compound	space group	theory	result
Na2BaUOS4	P4/m	r2SCAN, of the electrons alone, at long wavelengths	refraction index 2.482; birefringence Δn 0.382
cesium gold sulfide (CsAu3S2)	P-3m1	PET-OMat-S (machine-learned potential)	formation energy from the elements -0.54 eV per atom
Heusler TaRu2Ga	Fm-3m	DFT (LDA)	electronic density of states near the Fermi level (within about 0.2 eV) 0.058 states/eV per atom
CdMg3Se2Te2	Cmm2	DFT-PBEsol	electron band mass 0.15 m₀